{"formula": "V₂Ni₉Ge", "sg": "P4/mmm", "xc": "r2SCAN meta-GGA", "size of the Ge NMR quadrupolar coupling C_Q [MHz]": 4.18, "highest ν_NQR(Ge) [MHz]": 0.697}